Computed values

Ni2PtCo (No. 123) / DFT-PBEsol / density of states within about 0.4 eV of the Fermi level 1.338 states/eV per atom / spin polarisation near the Fermi level -61.58 % / largest spin moment on one atom 1.831 μB
RhCaGe3 (No. 107), Cd_Ca defect, substituted fraction x = 1/5 / DFT-PBEsol / density of states within about 0.4 eV of the Fermi level 0.371 states/eV per atom
ZrAuCu4 (F-43m), neutral Au vacancy, 24-atom cell / vdW-DF2 / density of states within about 0.4 eV of the Fermi level 0.519 states/eV per atom
Sn3Bi2As6 (No. 8), vanadium at the Sn position (site 3 of 3), substituted fraction x = 1/9 / SOGGA / density of states within about 0.4 eV of the Fermi level 0.423 states/eV per atom / spin polarisation near the Fermi level 23.88 % / net spin moment of the cell 2.543 μB / largest spin moment on one atom 2.139 μB
NiFeCaSi2 (No. 5) / DFT-r2SCAN / density of states within about 0.4 eV of the Fermi level 0.540 states/eV per atom / energy relative to the I-4m2 order 5.493 meV/atom
Al3Fe2 (No. 139) / N12 / density of states within about 0.4 eV of the Fermi level 0.963 states/eV per atom / largest spin moment on one atom 0.010 μB
Ba2Au5Ag5 (Pmmm), neutral Ag vacancy (next to 3 Ag and 5 Au), 24-atom cell / DFT-HSE06 / density of states within about 0.4 eV of the Fermi level 0.333 states/eV per atom
TiNb2HfO8 (No. 35) / DFT-PBEsol / density of states within about 0.4 eV of the Fermi level 0.533 states/eV per atom / spin polarisation near the Fermi level 29.68 % / shear modulus (Hill average) 87.63 GPa / Young's modulus (Hill average) 232.0 GPa / largest spin moment on one atom 0.392 μB / Poisson's ratio (Hill average) 0.324
A15 RhNb3 / WC / density of states within about 0.4 eV of the Fermi level 0.934 states/eV per atom
RuSc6P2 (No. 157) / r2SCAN+SOC / density of states within about 0.4 eV of the Fermi level 0.965 states/eV per atom
MoSi7C8 (No. 156), In_Si defect (site 4 of 7), doped with 4.76% indium / rMS-RPBEl / density of states within about 0.4 eV of the Fermi level 0.162 states/eV per atom
Ca3Pd9B2Sn (P-3m1) / WC / density of states within about 0.4 eV of the Fermi level 0.333 states/eV per atom
tungsten diarsenide (No. 12), neutral W_As defect (8-fold site), 36-atom supercell / r2SCAN+rVV10 / density of states within about 0.4 eV of the Fermi level 0.433 states/eV per atom
W3TaGeSi7 (No. 99), Nb_W defect (next to 10 Si), doped with 16.7% niobium / SCAN / density of states within about 0.4 eV of the Fermi level 0.224 states/eV per atom
CuCoSr2P2 (No. 187), neutral V_Sr defect, 24-atom supercell / optB88-vdW / density of states within about 0.4 eV of the Fermi level 0.683 states/eV per atom / spin polarisation near the Fermi level -33.59 % / largest spin moment on one atom 1.223 μB
Pt6CrNb (No. 123), Mo_Cr defect, substituted fraction x = 1/4 / DFT-PBEsol / density of states within about 0.4 eV of the Fermi level 0.808 states/eV per atom / spin polarisation near the Fermi level 43.63 % / net spin moment of the cell 12.81 μB / largest spin moment on one atom 3.413 μB
TiAl7 (Fm-3m), neutral Al vacancy (next to 12 Al), 32-atom cell / DFT-HSE06 / density of states within about 0.4 eV of the Fermi level 0.494 states/eV per atom
Sc2PBi (No. 166), La_Sc defect, substituted fraction x = 1/14 / r2SCAN-L / density of states within about 0.4 eV of the Fermi level 0.372 states/eV per atom
V2HfH4 (No. 88) / DFT-PBEsol / density of states within about 0.4 eV of the Fermi level 0.494 states/eV per atom
SnCdAg2Se3Te (No. 40) / DFT-r2SCAN / density of states within about 0.4 eV of the Fermi level 0.295 states/eV per atom / energy relative to the Cm order 53.83 meV/atom
ZrAgZnIn (Cmm2) / DFT-r2SCAN / density of states within about 0.4 eV of the Fermi level 0.440 states/eV per atom / highest zone-centre vibration of the computed cell 202.2 cm⁻¹
Zr5SSe5Te4 (No. 156) / vdW-DF-C09 / density of states within about 0.4 eV of the Fermi level 0.297 states/eV per atom
CrMo3ZrHf (No. 160) / r2SCAN-L / density of states within about 0.4 eV of the Fermi level 0.673 states/eV per atom
Ga2Sc5Te (No. 69) / r2SCAN-L / density of states within about 0.4 eV of the Fermi level 1.165 states/eV per atom
VNbSb4 (No. 8), Hf_Nb defect, substituted fraction x = 1/6 / GAM / density of states within about 0.4 eV of the Fermi level 0.438 states/eV per atom
Sc3Co2In4 (P-6), neutral Sc-on-In antisite (10-fold site), 27-atom cell / DFT (LDA) / density of states within about 0.4 eV of the Fermi level 0.685 states/eV per atom / spin polarisation near the Fermi level -6.31 % / net spin moment of the cell 0.733 μB / largest spin moment on one atom 0.300 μB
AlCo8Nb2Ta (No. 160) / DFT-PBEsol / density of states within about 0.4 eV of the Fermi level 1.332 states/eV per atom / largest spin moment on one atom 0.005 μB
CoIrMnGe (No. 216) / GAM / density of states within about 0.4 eV of the Fermi level 0.326 states/eV per atom / spin polarisation near the Fermi level 50.45 % / largest spin moment on one atom 3.543 μB
Ru12Mo3W (No. 187), neutral W_Ru defect (next to 2 Mo, 8 Ru and 2 W), 48-atom supercell / DFT-r2SCAN / density of states within about 0.4 eV of the Fermi level 0.925 states/eV per atom
copper germanium sulfide (No. 44), B_Ge defect, substituted fraction x = 1/5 / r2SCAN+SOC / density of states within about 0.4 eV of the Fermi level 0.225 states/eV per atom
MgAg8Sn2 (C2/m) / DFT-PBEsol / density of states within about 0.4 eV of the Fermi level 0.271 states/eV per atom
Ni6Ru3WMo2 (No. 12), biaxially strained by -3.6% in the (001) plane / rev-vdW-DF2 / density of states within about 0.4 eV of the Fermi level 0.864 states/eV per atom